At the DFT (r2SCAN) level, ScTaNi2Sn2 intermetallic (space group R3m, No. 160) shows a compression modulus of 132 GPa.
At the DFT (r2SCAN) level, Ni$_{3}$Ir$_{2}$Pt$_{2}$ (space group C2/m, monoclinic) shows a compression modulus of 255 GPa.